Simulation summary

MgY₂Ag (P4mm, #99) by PET-OMat-S (machine-learned potential) → volume of the conventional unit cell (Z = 1) 102.9 Å³
Mg₂CdWTe₆ (I4/m, #87) by GGA-PBEsol → cell volume V 587.8 Å³, number of formula units Z 2
SnGe2 (P6222) by r²SCAN → unit cell volume (Z = 3) 195.4 Å³
Mg₃WO₆ (R3, #146) by MACE-MPA-0 (machine-learned potential) → cell volume (hexagonal axes, Z = 3) 332.1 Å³
hexagonal ZrO (P-62m) by GGA-PBEsol → cell volume (Z = 3) 75.50 Å³, volume per atom 12.58 Å³
Rb2BiWO4(PO4) (Ibca) by r²SCAN → unit cell volume 1825 Å³, number of formula units Z 8, volume per atom 17.55 Å³
AlB2-type zirconium diboride by LDA → cell volume (Z = 1) 29.70 Å³
AuSb (Cmcm, #63) by GGA-PBEsol → volume of the conventional unit cell (8 atoms) 194.1 Å³